Calculated properties

Formula	Symmetry	Theory	Remark	Result
IrSn	R-3m	LAK	-	conventional cell volume (hexagonal axes, 6 atoms) 111.4 Å³
silver nickel fluoride (AgNiF₃)	#221	PBE+U	-	unit cell volume 65.70 Å³; number of atoms in the cell 5; volume per atom 13.14 Å³
BiSeI	#62	AM05	doubtful: it relaxed to a cell whose proportions differ from the given one's by over 8%	unit-cell volume 433.6 Å³; number of atoms in the cell 12
indium aluminum arsenide (In₃AlAs₄)	#156	DFT-PBEsol	-	unit-cell volume 214.5 Å³; number of formula units Z 1; volume per atom 26.82 Å³
manganese vanadium boride (MnV₂B₄)	#71	DFT-PBEsol	-	conventional cell volume 114.7 Å³; number of atoms in the cell 14
intermetallic NiMn	#38	DFT-PBEsol	-	unit cell volume 42.93 Å³; number of formula units Z 2
potassium scandium oxide (KScO₂)	#194	MACE-MPA-0 (machine-learned potential)	-	volume of the unit cell (8 atoms) 113.2 Å³
Sb4Se2S3	C2/c	DFT (LDA)	-	conventional cell volume (Z = 4) 984.5 Å³
Co3Fe	P63/mmc	EAM (force field)	-	volume of the unit cell (Z = 2) 89.81 Å³
α-Pt₂Si	-	HSEsol	-	unit cell volume 90.06 Å³; number of formula units Z 2
CaAg2SiSeS3	P1	TM	doubtful: it relaxed to a cell whose proportions differ from the given one's by over 8%	cell volume V (8 atoms) 170.4 Å³; volume per atom 21.30 Å³
Si₃H₂Se	#12	r2SCAN+rVV10	-	volume of the conventional unit cell 478.6 Å³; number of formula units Z 4; volume per atom 19.94 Å³
Hg4Se3S	Amm2	N12	-	volume of the conventional unit cell 482.4 Å³; number of atoms in the cell 16
HgAg₂SiS₄	#121	vdW-DF-C09	-	unit-cell volume (Z = 2) 354.8 Å³; volume per atom 22.18 Å³
hafnium zinc carbide (Hf₂ZnC)	#194	PET-OMat-S (machine-learned potential)	-	conventional cell volume 132.3 Å³; number of formula units Z 2; volume per atom 16.54 Å³
intermetallic ScMn₂Sn₂	#139	DFT-PBEsol	not the ground state	unit-cell volume (Z = 2) 187.1 Å³; volume per atom 18.71 Å³
Hf2SnO5	P21/c	DFT (r2SCAN)	-	unit-cell volume (Z = 4) 420.5 Å³
thallium chromium chloride (TlCrCl₃)	#20	r2SCAN+U	-	unit cell volume 2032 Å³; number of atoms in the cell 80
strontium zinc platinum germanide (SrZn₂PtGe)	#107	r2SCAN+SOC	-	volume of the unit cell 198.3 Å³; number of atoms in the cell 10
hafnium beryllium silicide (HfBeSi)	#194	DFT (r2SCAN)	-	cell volume V 83.94 Å³; number of atoms in the cell 6
intermetallic LaRuRhGa₂	#119	DFT (r2SCAN)	-	unit-cell volume (Z = 2) 187.9 Å³
intermetallic MgZr	#166	DFT (r2SCAN)	-	volume of the conventional unit cell (hexagonal axes, Z = 3) 134.4 Å³; volume per atom 22.40 Å³
manganese cobalt iridium silicide (Mn₄CoIrSi₂)	#115	DFT (r2SCAN)	-	volume of the unit cell (Z = 1) 96.00 Å³
BaCa2Se2S	Imm2	DFT (r2SCAN)	-	cell volume V (Z = 2) 345.1 Å³